DFT results

According to MVS, the sodium beryllium arsenide NaBeAs (P6$_{3}$/mmc) ((10$\bar{1}$0)-plane biaxial strain: -1%) has a computed band gap of 1.90 eV.

According to r²SCAN+U shifted to the HSE06 gap, Ba3U2O7 (C2) has a refractive index at 589 nm (nearly perpendicular to the bc plane) of 2.23, a refractive index at 589 nm (at 8° from c) of 2.31 and a refractive index at 589 nm (along b) of 2.34.